We ran r2SCAN on tetragonal La6InSb in P4/mmm and found that its V/N is 32 Å^3/atom.
When orthorhombic NaLiTe in Pnma is calculated with r2SCAN+rVV10, the effective mass of electrons is 0.25 m_0.
When hexagonal BaHfSi3O9 in P-6c2 (T = 300 K) is calculated with r2SCAN, the force from third-order IFCs as % of that from second-order IFCs at classical thermal displacements is 14, the percentage contribution of four-phonon processes to the scattering of heat-carrying phonons is 7 and the 100 × κC/(κP + κC) is 11.
When a (100)-oriented monoclinic CrTc2O2F7 surface in C2/c is calculated with r2SCAN, the surface ionization energy is 6.9 eV.